Calculations on Ba2YInSe5 (Cmc21) with r²SCAN and r²SCAN+rVV10 yield a highest polar longitudinal frequency of 250 cm-1.
With r²SCAN+U and PBEsol+U, we obtain for triclinic Sr₃V₂O₆ (P1̄) a highest polar longitudinal frequency of 623 cm-1.
With r²SCAN and r²SCAN+rVV10, we obtain for HgBeTe2 (I-42d) a highest polar longitudinal frequency of 450 cm-1.
Calculations on rhombohedral C₁₈H₆Mg₃O₁₂ (R3̄) with r²SCAN and r²SCAN+rVV10 yield a highest polar longitudinal frequency of 3166 cm-1.
With r2SCAN, we obtain for KErP2S7 (P21/c) a highest polar longitudinal frequency of 641 cm-1.
Calculations on orthorhombic Na₃MoO₃N (Pmn2₁) with r2SCAN yield a highest polar longitudinal frequency of 1018 cm-1.
Calculations on monoclinic YWN₃ (P2₁/m) with r2SCAN yield a highest polar longitudinal frequency of 964 cm-1.
Calculations on rhombohedral Zn₃B₇O₁₃Cl boracite with r2SCAN yield a highest polar longitudinal frequency of 1415 cm-1.
Calculations on monoclinic Se₃S₂ (Cc) with r²SCAN and r²SCAN+rVV10 yield a highest polar longitudinal frequency of 424 cm-1.
With r2SCAN, we obtain for rhombohedral YBi₃O₆ (R3̄) a highest polar longitudinal frequency of 630 cm-1.
Calculations on LiCa3RuO6 (R-3c) with r²SCAN and HSE06 yield a highest polar longitudinal frequency of 736 cm-1.
With r2SCAN, we obtain for cubic TaRhGe (F4̄3m) a highest polar longitudinal frequency of 281 cm-1.
With r2SCAN, we obtain for monoclinic Li₄SeO₅ (C2/c) a highest polar longitudinal frequency of 830 cm-1.
Calculations on 10H-ZnS with r2SCAN yield a highest polar longitudinal frequency of 342 cm-1. Measurements on ZnS (zincblende, F-43m) find a zone-centre LO phonon of 350 cm⁻¹ (298 K, Raman scattering).
With r²SCAN and HSE06, we obtain for cubic HgCr₂S₄ (Fd3̄m) a highest polar longitudinal frequency of 376 cm-1.
Calculations on HoP5 (P21/m) with r2SCAN yield a highest polar longitudinal frequency of 485 cm-1.